DFT results

DFT (r2SCAN) gives Cu1 Ga1 Ti1 in P63/mmc a unit cell volume (Z = 2) of 86.10 Å³.
hybrid DFT (HSE06) gives In1 Mg1 Zr2 in P4/mmm a unit cell volume of 87.05 Å³, a number of formula units Z of 1 and a volume per atom of 21.76 Å³.
r2SCAN+rVV10 gives Cd1 S2 Zn1 in I-42d a unit cell volume of 351.5 Å³, a number of formula units Z of 4 and a volume per atom of 21.97 Å³.
DFT-PBEsol predicts that B8P3As4Sb in Pm has a unit cell volume (16 atoms) of 212.3 Å³ and a volume per atom of 13.27 Å³.
r2SCAN+rVV10 gives CuIn4AlSe8 in P-42m a unit cell volume of 375.6 Å³ and a number of atoms in the cell of 14.
r2SCAN+rVV10 predicts that Hf2 Pt1 S5 in C2/m has a unit cell volume (Z = 20) of 3546 Å³.
DFT (LDA) gives Ag1 Ca1 P1 in P-62m a unit cell volume (9 atoms) of 167.7 Å³.
r2SCAN+U predicts that Cu2 F2 K1 Li1 O10 Si4 in C2/m has a unit cell volume (40 atoms) of 474.4 Å³ and a volume per atom of 11.86 Å³.
DFT-PBEsol predicts that zinc(II) sulfide (ZnS) in P63mc has a unit cell volume of 537.5 Å³ and a number of formula units Z of 14.
r2SCAN+D3(BJ) predicts that Sn2PtSe2S4 in Cm has a unit cell volume of 409.4 Å³ and a number of formula units Z of 2.
DFT-PBE gives bismuth niobate (BiNbO4) in Cmmm a unit cell volume (12 atoms) of 175.6 Å³ and a volume per atom of 14.64 Å³.
DFT-PBE predicts that Ca2 N3 Ta1 in Cmc21 has a unit cell volume of 396.0 Å³ and a number of atoms in the cell of 24.
r2SCAN+U predicts that Gd1 Mo1 O6 Sr2 in P21/c has a unit cell volume of 283.6 Å³, a number of formula units Z of 2 and a volume per atom of 14.18 Å³.
PET-MAD-S 1.6+D3(BJ) (machine-learned potential) predicts that Al5 As6 Ga1 in Pm has a unit cell volume of 270.7 Å³ and a number of formula units Z of 1.
DFT-PBE predicts that Al3 Ga1 N10 Sc6 in Amm2 has a unit cell volume of 422.7 Å³ and a number of formula units Z of 2.
DFT (r2SCAN) predicts that Rh4InAs3 in Imm2 has a unit cell volume of 262.6 Å³ and a number of formula units Z of 2.